Experimentally, HfO2 (phase not stated) has a standard entropy of 14.18 cal/(mol K) (298 K). t-hafnium(IV) oxide (HfO2) was studied in r2SCAN, harmonic, where its ratio of the lowest phonon gap's upper edge to its lower (1 if there is no gap) by r2SCAN equals 1, its zero-point energy by r2SCAN equals 66.6 meV per atom and its vibrational entropy at 298 K by r2SCAN equals 62.7 J/(mol K). AlAs$_2$O$_6$ (space group No. 173) was studied in r2SCAN, harmonic, where its ratio of the lowest phonon gap's upper edge to its lower (1 if there is no gap) by r2SCAN equals 1.27, its zero-point energy by r2SCAN equals 81.9 meV per atom and its vibrational entropy at 298 K by r2SCAN equals 153.0 J/(mol K).